crystal; space group; method; result
orthorhombic BaAg3Al; #63; r2SCAN; ΔEf -0.19 eV per atom
tetragonal LaCoB; #129; r²SCAN+rVV10; absorptive part ε2 of the interband dielectric function averaged from 800 to 2500 nm 29
C14H14Br2O2Se; P-1; r²SCAN+rVV10; "m*_DOS (electrons) 7.5 m_0; effective density of states for electrons at room temperature 5.2e+20 per cm³; energy separation between the two lowest conduction bands 0.01 eV; hole eff. mass 11 m_0; hole density-of-states effective mass 12 m_0; NV (300 K) 9.9e+20 per cm³"
monoclinic Ga3Al2N4P; #8; PET-OMat-S (machine-learned potential); lowest zone-centre optic mode frequency (negative when imaginary) 99.99 cm^-1